{"compound": "Mg2SO", "space_group": "I-42d", "method": "MACE-MPA-0 (machine-learned potential)", "conventional cell volume [Å³]": 560.9, "number of formula units Z": 8}
{"compound": "NaTi2O2(AsO4)", "space_group": "C2/c", "method": "DFT (r2SCAN)", "conventional cell volume [Å³]": 558.8, "number of formula units Z": 4}
{"compound": "Cs3RbSn4", "space_group": "R3m", "method": "DFT (r2SCAN)", "conventional cell volume (hexagonal axes) [Å³]": 1220, "number of formula units Z": 3}
{"compound": "In3GaPAs3", "space_group": "Pm", "method": "SCAN", "volume of the unit cell [Å³]": 208.9, "number of formula units Z": 1}
{"compound": "HfGe2N4", "space_group": "P4122", "method": "DFT (r2SCAN)", "unit cell volume (Z = 4) [Å³]": 311.1}
{"compound": "SnC", "space_group": "P42/mnm", "method": "rSCAN", "unit cell volume (8 atoms) [Å³]": 134.5}
{"compound": "Nb3Rh", "space_group": "Pm-3n", "method": "DFT (LDA)", "conventional cell volume (8 atoms) [Å³]": 130.0, "volume per atom [Å³]": 16.25}
{"compound": "CsLi2I3", "space_group": "P-4m2", "method": "r2SCAN+SOC", "volume of the conventional unit cell (6 atoms) [Å³]": 229.2}
{"compound": "InGa4P3As2", "space_group": "Imm2", "method": "DFT (r2SCAN)", "unit-cell volume [Å³]": 445.1, "number of formula units Z": 2}
{"compound": "CsLiTlCl3", "space_group": "P21/m", "method": "r2SCAN+rVV10", "conventional cell volume [Å³]": 404.5, "number of formula units Z": 2, "volume per atom [Å³]": 33.71}
{"compound": "Hf2ZrO6", "space_group": "Imma", "method": "DFT (r2SCAN)", "cell volume (Z = 4) [Å³]": 508.3}
{"compound": "Ru2CoNiSi8", "space_group": "C2/m", "method": "DFT-PBE", "unit cell volume [Å³]": 338.1, "number of atoms in the cell": 24, "volume per atom [Å³]": 14.09}
{"compound": "Pb3Sn3S2Se4", "space_group": "P-3m1", "method": "SG4", "unit cell volume (12 atoms) [Å³]": 313.8}
{"compound": "C12H12HoNaO12", "space_group": "C2221", "method": "r2SCAN+rVV10", "cell volume V [Å³]": 1509, "number of formula units Z": 4}
{"compound": "KGeI3", "space_group": "Pm-3m", "method": "DFT (LDA)", "unit-cell volume [Å³]": 189.8, "number of atoms in the cell": 5}
{"compound": "BiIn4Se3", "space_group": "I4/mmm", "method": "r2SCAN+rVV10", "unit cell volume [Å³]": 417.9, "number of atoms in the cell": 16, "volume per atom [Å³]": 26.12}
{"compound": "Sb2SSeTe", "space_group": "P21/m", "method": "rev-vdW-DF2", "volume of the unit cell (10 atoms) [Å³]": 285.9}
{"compound": "HfWMo2Te8", "space_group": "C2", "method": "rVV10", "volume of the conventional unit cell (24 atoms) [Å³]": 662.9, "volume per atom [Å³]": 27.62}
{"compound": "Nb4InC2Se", "space_group": "P-6m2", "method": "DFT (r2SCAN)", "unit cell volume (Z = 1) [Å³]": 122.4}
{"compound": "ordered In0.75Al0.25N", "space_group": "C2/m", "method": "DFT-PBEsol", "unit cell volume [Å³]": 370.4, "number of atoms in the cell": 32, "volume per atom [Å³]": 11.57}
{"compound": "Mg2TiNbO6", "space_group": "R3", "method": "DFT (r2SCAN)", "unit cell volume (hexagonal axes, Z = 3) [Å³]": 318.6, "volume per atom [Å³]": 10.62}
{"compound": "Pd6Ni2AuSn3", "space_group": "C2/m", "method": "DFT (r2SCAN)", "conventional cell volume (24 atoms) [Å³]": 375.3}
{"compound": "SrNiSi4O10", "space_group": "P4/ncc", "method": "hybrid DFT (HSE06)", "unit cell volume [Å³]": 868.5, "number of atoms in the cell": 64}
{"compound": "CuAlO2", "space_group": "I-4m2", "method": "hybrid DFT (HSE06)", "conventional cell volume (Z = 2) [Å³]": 101.0}
{"compound": "Si", "space_group": "P21/m", "method": "DFT (LDA)", "unit cell volume (10 atoms) [Å³]": 201.1, "volume per atom [Å³]": 20.11}
{"compound": "CdHgSbCl", "space_group": "P3m1", "method": "MACE-MPA-0 (machine-learned potential)", "unit cell volume (Z = 1) [Å³]": 141.0}
{"compound": "Na2PdH4", "space_group": "I4/mmm", "method": "r2SCANh", "unit cell volume (Z = 2) [Å³]": 180.9}
{"compound": "Ga3AlO6", "space_group": "Cm", "method": "MACE-MPA-0+D3(BJ) (machine-learned potential)", "unit cell volume (20 atoms) [Å³]": 206.8, "volume per atom [Å³]": 10.34}
{"compound": "Cu4AgAl5", "space_group": "P4/mmm", "method": "PET-OMAD-S (machine-learned potential)", "conventional cell volume (10 atoms) [Å³]": 136.1}
{"compound": "rock-salt LaTe", "method": "MACE-MPA-0 (machine-learned potential)", "unit cell volume (Z = 4) [Å³]": 272.8, "volume per atom [Å³]": 34.10}
{"compound": "zinc-blende CdTe", "method": "PET-OMAD-S (machine-learned potential)", "unit-cell volume (Z = 4) [Å³]": 274.1, "volume per atom [Å³]": 34.27}
{"compound": "SnSi2C", "space_group": "R3m", "method": "hybrid DFT (HSE06)", "unit cell volume (hexagonal axes) [Å³]": 214.6, "number of atoms in the cell": 12}